Cs2HfF6 (P-3m1) was studied in r²SCAN0, where its ε$_{s}$ equals 7.3.
CdIn2SnO6 (R3) (+3% uniaxial strain along [1-100]) was studied in GGA-PBEsol (remark: doubtful), where its ε$_{s}$ equals 13.8.
Experimentally, ZnTe (sphalerite, F-43m) has a static permittivity of 9.67. Within r²SCAN, zinc telluride (No. 160) is found to have an ε$_{s}$ of 10.3.
CsSnS$_{3}$ (No. 2) was studied in r²SCAN and r²SCAN+rVV10, where its ε$_{s}$ equals 8.6.
Within r²SCAN and r²SCAN+rVV10, CuAlSnSe$_{4}$ (No. 82) is found to have an ε$_{s}$ of 10.6.
Within r²SCAN+rVV10, with HSE06's ε∞, Ti2Si2O7 (C2/m) is found to have an ε$_{s}$ of 9.2.
Within r²SCAN+U and HSE06, YCrTeO6 (P-31c) is found to have an ε$_{s}$ of 11.8.
(VO)2P2O7 (Pbcn) was studied in r²SCAN+U and HSE06, where its ε$_{s}$ equals 7.6.
Within r²SCAN, InPS$_{3}$Se (No. 1) is found to have an ε$_{s}$ of 8.7.
Within r²SCAN, La$_{2}$SnSe$_{4}$ (No. 12) (lattice fixed to that of Y$_{2}$SnSe$_{4}$) is found to have an ε$_{s}$ of 26.5.
Within GGA-PBEsol, monoclinic bismuth iron molybdate is found to have an ε$_{s}$ of 27.3.
Experimentally, unstrained SiC (phase not stated) has a static permittivity of 9.7 (substrate material). Within GGA-PBEsol, 2H-silicon carbide (No. 186) (-3% [0001] uniaxial strain) is found to have an ε$_{s}$ of 10.6.
Pb$_{2}$Sb$_{2}$O$_{4}$BrCl (No. 38) (-0.8% [001] uniaxial strain) was studied in GGA-PBEsol, where its ε$_{s}$ equals 27.1.
Ba4CaF10 (I4/m) was studied in r²SCAN, where its ε$_{s}$ equals 8.2.
SrGa2Te4 (I422) was studied in r²SCAN (remark: doubtful), where its ε$_{s}$ equals 13.1.
zirconium dibromide (No. 2) was studied in r²SCAN+rVV10 and HSE06, where its ε$_{s}$ equals 7.8.
MnFe(PO$_{4}$)$_{2}$ (No. 26) was studied in r²SCAN+U and HSE06, where its ε$_{s}$ equals 9.8.
La$_{2}$NbAsO$_{8}$ (No. 119) (+1% (100) biaxial strain) was studied in r²SCAN, where its ε$_{s}$ equals 12.0.
α-SrCr$_{2}$O$_{4}$ was studied in r²SCAN+U and HSE06, where its ε$_{s}$ equals 9.6.
SrGe$_{2}$O$_{5}$ (No. 64) was studied in r²SCAN, where its ε$_{s}$ equals 15.8.
NaLiYScSeS3 (R3m) was studied in r²SCAN, where its ε$_{s}$ equals 16.4.
KZnSb (P63/mmc) was studied in r²SCAN and r²SCAN+rVV10, where its ε$_{s}$ equals 12.4.
Within r²SCAN, CdZrF6 (Fm-3m) is found to have an ε$_{s}$ of 5.8.
Within r²SCAN, ZrSnO$_{4}$ (No. 15) is found to have an ε$_{s}$ of 21.5.
Cs$_{2}$EuNb$_{6}$Br$_{18}$ (No. 148) was studied in PBEsol+U, where its ε$_{s}$ equals 8.0.
wolframite-type scandium niobate (+1% [001] uniaxial strain) was studied in r²SCAN, where its ε$_{s}$ equals 26.0.
zirconium phosphate sulfate (No. 9) was studied in r²SCAN, where its ε$_{s}$ equals 8.1.
In the lab, unstrained BaMoO4 (I41/a) shows a static permittivity of 9.3 (ceramic, microwave frequency). scheelite-type barium molybdate (No. 88) (+0.8% [100] uniaxial strain) was studied in GGA-PBEsol, where its ε$_{s}$ equals 10.2.
Measurements on BaO2 (I4/mmm) find a static permittivity of 10.7 (298 K, at 2 MHz). Within GGA-PBEsol, tetragonal BaO2 (I4/mmm) is found to have an ε$_{s}$ of 16.1.
ordered Mg$_{0.5}$Cd$_{0.5}$O (No. 166) was studied in r²SCAN, where its ε$_{s}$ equals 14.4.
Within r²SCAN, RbLiGa$_{2}$S$_{4}$ (No. 82) is found to have an ε$_{s}$ of 12.1.
ScSO (No. 8) was studied in r²SCAN, where its ε$_{s}$ equals 18.3.